Simulation summary

When Ir2Cu5 (C2/m) is calculated with r2SCAN, the ⟨d$_{NN}$⟩ (Cu site, 12-fold coordination) is 2.596 angstrom.